{"compound": "HfWN2", "space_group": "P-3m1, no. 164", "method": "PBE", "unit cell volume (4 atoms) [Å³]": 44.03}
{"compound": "WTiN", "space_group": "C2/m, no. 12", "method": "SevenNet-0 (machine-learned potential)", "unit cell volume (12 atoms) [Å³]": 146.4, "volume per atom [Å³]": 12.20}
{"compound": "Ba2RuAgC", "space_group": "P4/mmm", "method": "r²SCAN", "volume of the conventional unit cell (Z = 1) [Å³]": 133.4, "volume per atom [Å³]": 26.67}
{"compound": "Sm2SeO6", "space_group": "P21/c, no. 14", "method": "r²SCAN", "unit cell volume [Å³]": 230.2, "number of atoms in the cell": 18}
{"compound": "NbSiC2", "space_group": "P3m1, no. 156", "method": "PBEsol", "unit-cell volume [Å³]": 145.6, "number of formula units Z": 3}
{"compound": "Zn2MnTe3", "space_group": "Cc, no. 9", "method": "r2SCAN+rVV10", "volume of the unit cell [Å³]": 697.0, "number of atoms in the cell": 24}
{"compound": "ScMoO2", "space_group": "C2/c, no. 15", "method": "r2SCAN+U+rVV10", "volume of the conventional unit cell (16 atoms) [Å³]": 221.4}
{"compound": "Ba5Sr2Cu2Bi", "space_group": "Cmc21", "method": "r2SCAN+rVV10", "conventional cell volume (Z = 4) [Å³]": 1724}
{"compound": "Rb2ZnSiS4", "space_group": "I-4", "method": "r2SCAN+rVV10", "unit cell volume [Å³]": 404.5, "number of formula units Z": 2}
{"compound": "beta-TeVO4", "method": "PBE+U", "conventional cell volume [Å³]": 318.5, "number of formula units Z": 4}
{"compound": "Ba2BiBr", "space_group": "R-3m", "method": "PET-OMat-S (machine-learned potential)", "conventional cell volume (hexagonal axes) [Å³]": 538.7, "number of atoms in the cell": 12}
{"compound": "Sr3HfZrO7", "space_group": "I4mm, no. 107", "method": "CHGNet 0.3.0 (machine-learned potential)", "cell volume V (Z = 2) [Å³]": 365.4, "volume per atom [Å³]": 15.22}
{"compound": "NaMnZn2F7", "space_group": "Imma", "method": "PBE+U", "cell volume V (44 atoms) [Å³]": 560.6}
{"compound": "CuBiO2", "space_group": "Immm", "method": "PBEsol", "conventional cell volume [Å³]": 260.8, "number of atoms in the cell": 16, "volume per atom [Å³]": 16.30}
{"compound": "AuAsOS", "space_group": "P21", "method": "r²SCAN", "volume of the unit cell [Å³]": 367.5, "number of formula units Z": 4, "volume per atom [Å³]": 22.97}
{"compound": "L12 AgPt3", "space_group": "Pm-3m", "method": "PET-MAD-S 1.6 (machine-learned potential)", "unit cell volume (Z = 1) [Å³]": 62.68}